Computed values

At the DFT-r2SCAN level, WMo2Cr3 [No. 65] shows a colour CIELAB (L*) of 82, a colour CIELAB (a*) of -2, a colour CIELAB (b*) of 2 and a colour CIELAB (C*) of 3.

At the r2SCAN+rVV10 level, P-62m Yb3Si5(10-10) on I4/mmm Pt2Si(101) shows a work of separation of 2.90 J/m², a shortest distance across of 2.33 Å and a contact potential of -0.89 eV.

According to PET-OMAD-S+D3(BJ) (machine-learned potential), Cd6SeS3Te2 [No. 5] (+3.6% shear strain between [100] and [010]) has a lowest optical phonon at the zone centre (negative if imaginary) of 30.92 cm⁻¹.

At the DFT-r2SCAN level, NaLi4Mg4Zn5BeAl5Te20 (100) [No. 1] (remark: perhaps lowered by a distortion) shows a surface energy of 0.39 J/m2.

According to r2SCAN+rVV10, cubic lead selenide (100) with a sulvanite-type copper tantalum telluride (100) overlayer has a work of separation of 0.638 J/m², a shortest distance across of 2.34 Å and an interface dipole of -0.292 eV.

According to DFT-HSE06, NaScIn2F6 [No. 160] has a calculated band gap of 4.11 eV.

According to DFT-r2SCAN, Ca2Mg2In2N (100) [No. 141] (terminated by Ca2Mg2In2N over Ca2Mg2In2N) has a tensile surface stress averaged over directions of 1.5 N/m.

At the r2SCAN and HSE06 level, MgMn2S4 [No. 10] shows a highest polar longitudinal frequency of 386 cm-1.

According to r2SCAN+rVV10, K2AuP [No. 63] has a vibrational free energy (50 K) of 23 meV/atom, a vibrational free energy (100 K) of 16 meV/atom, a vibrational free energy (200 K) of -11 meV/atom, a vibrational free energy (298 K) of -49 meV/atom, a vibrational free energy (600 K) of -209 meV/atom and a vibrational free energy (1000 K) of -482 meV/atom.

According to DFT-r2SCAN, Y3Mg3AgAu2 (11-21) [No. 189] (terminated by MgAg over Y) has a work function of 3.72 eV.

According to DFT-r2SCAN, Y4Au3Si [Pmm2] has a reflectance (450 nm) of 45 %, a reflectance (550 nm) of 49 %, a reflectance (633 nm) of 55 % and a reflectance (650 nm) of 56 %.

At the r2SCAN+rVV10 with HSE06 band edges level, P63/mmc NiSb(10-11) on P42/ncm AuBr(001) (remark: this method failed a lab check: a barrier's change between two metals on one substrate) shows an electron barrier of 1.33 eV and a hole barrier of 1.17 eV.

At the DFT-r2SCAN level, arsenopyrite-type rhodium diphosphide [No. 14] (at 600 K) shows a median free path (heat carriers) of 68 nm, a median speed (heat carriers) of 4.0 km/s and a median lifetime (heat carriers) of 15 ps.

According to DFT-r2SCAN, Hf6CoCu [I4/mmm] has a net moment of 0.00 μB/atom.

According to r2SCAN+U+rVV10, PbCo2Cl6 [No. 12] has a nearest neighbours (Co–Cl) of 2.24 Å and a nearest neighbours (Pb–Cl) of 2.84 Å.

According to DFT-r2SCAN, SrPtSbO6 [No. 149] has a mean phonon frequency of 348 cm-1, a Debye temperature of the mean phonon frequency of 667 K, a widest phonon gap of 72 cm-1, a zero point energy of 64.6 meV/atom and an isochoric specific heat at 298 K of 0.344 J/(g K).

According to r2SCAN+rVV10, Rb6OBr4 [R-3c] has a percent change of axes for 1 percent of volume (a) of 0.39 and a percent change of axes for 1 percent of volume (c) of 0.21.

According to DFT-r2SCAN, neutral S_Br in a sheet of ZrS2Br2 (30-atom cell, from the pure elements) has a defect formation energy of 1.94 eV.

According to r2SCAN + SOC, free holes in Hg4Se3S [No. 31] (remark: The undoped crystal's own electrons and holes change the coefficient by 10 μV/K or more up to 10¹⁹ per cm³ at 300 K, up to 10²⁰ at 600 K and up to 10²⁰ at 900 K, and the second set's often at heavier doping and lower temperature too. Those values, of which some even have their sign reversed, hang on the gap, and on giving electrons and holes the same relaxation time. r2SCAN usually makes a gap too narrow. HSE06 gives these bands a gap of 0.01 eV) has a Seebeck coefficient at 900 K (doping 1e+18 per cm³) of -61 μV/K, a Seebeck coefficient at 900 K (doping 1e+19 per cm³) of -41 μV/K, a Seebeck coefficient at 900 K (doping 1e+20 per cm³) of 144 μV/K and a Seebeck coefficient at 900 K (doping 1e+21 per cm³) of 118 μV/K.

At the PBEsol + SOC level, CrB-type HfAl shows an electron phonon coupling lambda of 0.44, a three lowest branches share of lambda of 59 %, a superconducting temperature of 0.48 K, a superconducting temperature anisotropic of 0.50 K, a superconducting temperature by McMillan's formula of 0.55 K and a superconducting temperature by Allen and Dynes formula of 0.56 K.

According to r2SCAN + SOC, Na2Al2Se3S [C2] has a valence spin splitting of 0.00 meV, a valence spin splitting coefficient α of 0.11 eV Å and a conduction spin splitting of 0.00 meV.

According to DFT-r2SCAN, Ba3ZnRuIrO9 [No. 164] has a mean electron mass of 6.40 m_e.

According to DFT-r2SCAN, MoTeO6 [R-3] (at 300 K) has a cubic forces at classical thermal displacements percent of harmonic of 13, a four phonon percent of heat carrying phonons scattering of 4 and a tunnelling percent of conductivity of 2.

At the r2SCAN+rVV10 with HSE06 band edges level, Zn_i in Zn3BeTe4 [No. 121] (in the growth that favours it most) (remark: further charges may be stable) shows a formation energy with Fermi level in mid gap of 3.02 eV.

At the HSE06 + SOC level, the indium arsenide/AlGaSb (56.25% Al) heterojunction, strained to InAs (001) shows an electron barrier from the first layer into the second of 1.319 eV, a hole barrier from the first layer into the second of -0.395 eV, a calculated first layer's gap of 0.300 eV and a calculated second layer's gap of 1.224 eV.

At the HSE06 + SOC level, electrons in the conduction band of cervantite (antimony dioxide) shows a highest power factor over relaxation time (300 K) of 7.1 ×10¹⁰ W/(m K² s), a highest power factor over relaxation time (600 K) of 16 ×10¹⁰ W/(m K² s) and a highest power factor over relaxation time (900 K) of 25 ×10¹⁰ W/(m K² s).

According to DFT-r2SCAN, NiSc2O [No. 160] has an energy of formation of -1.60 eV/atom.

According to r2SCAN shifted to the HSE06 gap, Sr2La2MgTi3O12 [P1] has an onset of direct absorption at 1 per μm of 4.21 eV, a calculated onset above band gap of 0.55 eV, an onset of direct absorption at 10 per μm of 4.57 eV, a direct absorption at 589 nm of 0.00 per μm and an efficiency of an ideal solar cell 0.5 μm thick by direct absorption of 0.1 %.

At the r2SCAN+rVV10 level, KLiZrTe3 [No. 11] shows an energy above hull of 1 meV/atom, a cohesive energy of 3.84 eV/atom, a density of 4.59 g/cm³ and a formation energy with spin-orbit coupling of -1.163 eV/atom.

At the DFT-r2SCAN level, Sc2Ga2Al [No. 43] shows a bulk modulus of 88 GPa.

According to DFT-r2SCAN, Hf4Co7Si6 [No. 229] has a mean Bader charge (Hf) of 1.72 e, a mean Bader charge (Co) of -0.68 e and a mean Bader charge (Si) of -0.35 e.

According to DFT-PBEsol, MnP-type IrSi [Pnma] has a net moment of 0.00 μB/atom.